Computed values

ML PtSe<sub>2</sub>/AuIn<sub>2</sub>(111) / r2SCAN+rVV10 / unrelaxed interfacial cleavage energy: 0.616 J m⁻² / monolayer–substrate separation: 2.55 Å / WF of the contact: 4.22 eV / vacuum-level shift ΔE<sub>vac</sub> upon sheet adsorption: 0.626 eV
ML PbI<sub>2</sub>/As(0001) / r2SCAN+rVV10 / unrelaxed interfacial cleavage energy: 0.185 J m⁻² / monolayer–substrate separation: 3.564 Å / WF of the contact: 4.471 eV / vacuum-level shift ΔE<sub>vac</sub> upon sheet adsorption: -0.134 eV